DFT results

crystal & space group & functional & magnetic moment [μB/formula unit] \\
\hline
Pd3Pb2Te2 & Pmmn, No. 59 & r²SCAN+rVV10 & 0.00 \\